crystal, space group, theory, result
monoclinic Au2CeNa2Se4, C2/m, r2SCAN meta-GGA, Ce spin moment magnitude (with SOC) 0.61 Bohr magnetons
monoclinic Bi2Na3SbTe6, C2/m, r2SCAN+rVV10, E_hull 1 meV per atom; cohesive energy per atom 2.80 eV/atom; crystallographic density Dx 5.96 g/cm³; energy of formation including the spin-orbit interaction -0.560 eV/atom
CeAgAl3, I4mm, r2SCAN meta-GGA, worst-axis ρ0λ 28.2 ×10⁻¹⁶ Ω m²
monoclinic AlFeLi2O4, Pc, r2SCAN+U, conduction-band density-of-states effective mass 42 m0; effective conduction band density of states (300 K) 6.8e+21 cm⁻³; energy offset of the next same-spin conduction band 0.00 eV; hole effective mass 6.6 m0; density-of-states mass md* for holes 6.7 m0; effective density of states in the valence band at room temperature 4.3e+20 cm⁻³